Simulation summary

Nb$_{4}$O$_{5}$ in P4$_{2}$/nmc, tetragonal by hybrid DFT (HSE06) → size of the largest magnetic moment inside any niobium atomic sphere 0.20 μB
Hf6RuTe2 in P-62m by DFT (r2SCAN) → mean Bader charge on hafnium atoms 0.97 e, mean Bader charge on ruthenium atoms -2.40 e, mean Bader charge on tellurium atoms -1.70 e
YbRh(CO$_{3}$)$_{2}$ in P$\bar{1}$, triclinic by DFT (r2SCAN) → net magnetization 0.10 μ_B/atom
LiCaVF$_{6}$ in P312, trigonal by r2SCAN+U → main component V$_{zz}$ of the EFG tensor at Li -0.029 ×10²¹ V/m², Li quadrupolar asymmetry parameter η$_{Q}$ 0.00, magnitude of C$_{Q}$(Li) 0.028 MHz, Li NQR frequency ν$_{NQR}$ (highest line) 0.014 MHz, main component V$_{zz}$ of the EFG tensor at Ca -1.05 ×10²¹ V/m², Ca quadrupolar asymmetry parameter η$_{Q}$ 0.00